First-principles data

Formula; Space group; Functional; Result
PaTa3O10; Fddd, no. 70; DFT-r2SCAN; "field gradient Vzz (Pa) -28.2 ×10²¹ V/m²; field gradient's asymmetry (Pa) 0.03"
Ti3Rh2IrGa3; P-62m, no. 189; DFT-r2SCAN; "field gradient Vzz (Ti) 1.12 ×10²¹ V/m²; field gradient's asymmetry (Ti) 0.84; quadrupole coupling size (Ti) 6.72 MHz; highest NQR line (Ti) 1.33 MHz; field gradient Vzz (Rh) 9.96 ×10²¹ V/m²; field gradient's asymmetry (Rh) 0.00"
Ba4MnPa3O12; Im-3m, no. 229; DFT-r2SCAN; "field gradient Vzz (Ba) -4.91 ×10²¹ V/m²; field gradient's asymmetry (Ba) 0.00; quadrupole coupling size (Ba) 28.0 MHz; highest NQR line (Ba) 14.0 MHz; field gradient Vzz (Mn) 0.00 ×10²¹ V/m²"
Ca2YZn4Ge4; Immm, no. 71; DFT-r2SCAN; "field gradient Vzz (Ca) -0.69 ×10²¹ V/m²; field gradient's asymmetry (Ca) 0.92; quadrupole coupling size (Ca) 0.677 MHz; highest NQR line (Ca) 0.132 MHz; field gradient Vzz (Y) -2.22 ×10²¹ V/m²; field gradient's asymmetry (Y) 0.67"
C14H14ClN3O2; P21, no. 4; r²SCAN+rVV10; "field gradient Vzz (Cl) 34.7 ×10²¹ V/m²; field gradient's asymmetry (Cl) 0.12; quadrupole coupling size (Cl) 68.6 MHz; highest NQR line (Cl) 34.4 MHz"
Y4MgAu; F-43m, no. 216; DFT-r2SCAN; "field gradient Vzz (Mg) 0.19 ×10²¹ V/m²; field gradient's asymmetry (Mg) 0.00; quadrupole coupling size (Mg) 0.914 MHz; highest NQR line (Mg) 0.274 MHz"
Cs2AgPbF6; Fm-3m, no. 225; DFT-r2SCAN; "field gradient Vzz (Cs) 0.00 ×10²¹ V/m²; field gradient Vzz (F) 10.1 ×10²¹ V/m²; field gradient's asymmetry (F) 0.00"
ZnNiCrO(PO4)2; Pnma, no. 62; r²SCAN+U; "field gradient Vzz (Zn) 2.97 ×10²¹ V/m²; field gradient's asymmetry (Zn) 0.58; quadrupole coupling size (Zn) 8.77 MHz; highest NQR line (Zn) 2.49 MHz; field gradient Vzz (Ni) 4.02 ×10²¹ V/m²; field gradient's asymmetry (Ni) 0.89"
C12H12N2S2; P21/c, no. 14; r²SCAN+rVV10; "field gradient Vzz (N) -9.16 ×10²¹ V/m²; field gradient's asymmetry (N) 0.16; quadrupole coupling size (N) 4.53 MHz; highest NQR line (N) 3.58 MHz; field gradient Vzz (S) -22.0 ×10²¹ V/m²; field gradient's asymmetry (S) 0.84"
Ti4Sb2N; Pbam, no. 55; DFT-r2SCAN; "field gradient Vzz (Sb) -11.5 ×10²¹ V/m²; field gradient's asymmetry (Sb) 0.83; quadrupole coupling size (Sb) 151 MHz; highest NQR line (Sb) 41.1 MHz; field gradient Vzz (N) -2.10 ×10²¹ V/m²; field gradient's asymmetry (N) 0.33"
ordered SrIn1.5Al0.5; P3m1, no. 156; DFT-r2SCAN; "field gradient Vzz (Al) 0.97 ×10²¹ V/m²; field gradient's asymmetry (Al) 0.00; quadrupole coupling size (Al) 3.43 MHz; highest NQR line (Al) 1.03 MHz"
ZrS2; R-3m; r²SCAN+rVV10; "field gradient Vzz (Zr) -0.47 ×10²¹ V/m²; field gradient's asymmetry (Zr) 0.00; quadrupole coupling size (Zr) 1.98 MHz; highest NQR line (Zr) 0.595 MHz"
ZrPd12Au6; R-3, no. 148; DFT-r2SCAN; "field gradient Vzz (Zr) -1.32 ×10²¹ V/m²; field gradient's asymmetry (Zr) 0.00; quadrupole coupling size (Zr) 5.60 MHz; highest NQR line (Zr) 1.68 MHz"
ZnPt3O8; R-3m, no. 166; r²SCAN+rVV10; "field gradient Vzz (Zn) 3.72 ×10²¹ V/m²; field gradient's asymmetry (Zn) 0.00; quadrupole coupling size (Zn) 11.0 MHz; highest NQR line (Zn) 3.29 MHz"
Sr2PdGa3Sn4; P-4m2; DFT-r2SCAN; "field gradient Vzz (Sr) -1.71 ×10²¹ V/m²; field gradient's asymmetry (Sr) 0.66; quadrupole coupling size (Sr) 12.6 MHz; highest NQR line (Sr) 2.03 MHz; field gradient Vzz (Pd) -3.16 ×10²¹ V/m²; field gradient's asymmetry (Pd) 0.00"
Tl3Pm2YSe6; C2/m; r²SCAN+rVV10; "field gradient Vzz (Y) 0.47 ×10²¹ V/m²; field gradient's asymmetry (Y) 0.66"